Ba2YGaTe5 (Cmc21) by G0W0 from r²SCAN => calculated difference between the direct and fundamental G0W0 band gaps without excitonic effects 0.00 eV